Calculated properties

RhSF (#156); r2SCAN+rVV10; ratio of bulk to shear moduli (K/G): 1.68; P-wave velocity VP: 4.29 km/s; transverse sound velocity: 2.47 km/s; average sound speed v_avg: 2.74 km/s; Debye temperature θD: 332 K; κ_min: 0.85 W m⁻¹ K⁻¹